According to PBEsol, TaLi3O4 (space group C2/m) has a unit cell volume (64 atoms) of 595.8 Å³. According to r²SCAN, SnAu2Pd3 (space group P2/m) has a unit cell volume (Z = 1) of 99.59 Å³ and a volume per atom of 16.60 Å³. At the PBEsol level, NiRhCo4 (space group P-6m2) shows a unit cell volume of 66.50 Å³, a number of atoms in the cell of 6 and a volume per atom of 11.08 Å³. According to r²SCAN+SOC, Zn2RhCa (space group Cmcm) has a unit cell volume (16 atoms) of 299.9 Å³.